Computed values

compound & space group & method & remark & Pugh's ratio B/G & longitudinal sound velocity vL [km/s] & transverse sound velocity [km/s] & Debye sound velocity vD [km/s] & ΘD [K] & glass limit of κ_lat [W/mK] \\
\hline
Ho4Sb3 & #220 & r2SCAN+rVV10 & metallic, and in good metals electrons carry most of the heat & 2.14 & 3.69 & 1.98 & 2.21 & 220 & 0.48 \\